PtCo3(001) surface [P2_1/m, no. 11], slab: large by RPBE → adsorption energy of O by RPBE 0.98 eV